First-principles data

Q: What does r2SCAN meta-GGA give for Fe2Ni8Rh [No. 12]?
A: The single-crystal elastic constant C46 is 2.0 GPa.

Task: estimate the r2SCAN+rVV10 with HSE06 band edges result for Pnma GaO2H(100) on F-43m TiPtSn(110).
Answer: VBO (GaO2H relative to TiPtSn) -4.32 eV and CBO (GaO2H relative to TiPtSn) 0.00 eV

Q: What does r2SCAN meta-GGA give for Hf6NiP2 [No. 189]?
A: The 400–700 nm absorption cross section per volume of a sphere in water in the small-particle limit is 14 μm²/μm³ and the 700–1350 nm absorption cross section per volume of a sphere in water in the small-particle limit is 4.3 μm²/μm³.

Task: estimate the r2SCAN meta-GGA result for Ag2CaGaZn [No. 44].
Answer: electron occupation of the 4d subshell per silver atom 9.8, silver 4d band centre (filled states only, Fermi level at zero) -5.15 eV, electron occupation of the 3d subshell per zinc atom 10, zinc 3d band centre (filled states only, Fermi level at zero) -7.54 eV, electron occupation of the 4s subshell per gallium atom 1.6 and gallium 4s band centre (filled states only, Fermi level at zero) -6.03 eV

Q: What does r2SCAN+U give for the (111) facet of B2Mg3MnO8 [No. 12] (top layer O, then a half-occupied layer of Mg2B2, O, O, O and MgMn)?
A: The magnetic moment within the atomic spheres of the uppermost Mn atoms is 2.62 μB.

Task: estimate the r2SCAN meta-GGA result for rhombohedral lanthanum gallate.
Answer: rms atomic displacement of lanthanum per Cartesian direction at 0 K 0.034 Å, rms atomic displacement of gallium per Cartesian direction at 0 K 0.034 Å and rms atomic displacement of oxygen per Cartesian direction at 0 K 0.059 Å

Q: What does r2SCAN meta-GGA give for the (110) facet of Ca2GePd6 [No. 12] (top layer Pd, then Ca)?
A: The perpendicular relaxation of the outermost palladium atoms away from the slab's central plane is -0.13 Å.

Task: estimate the r2SCAN+rVV10 result for ClF8Nb [No. 54].
Answer: energy separation between the two highest valence bands 0.00 eV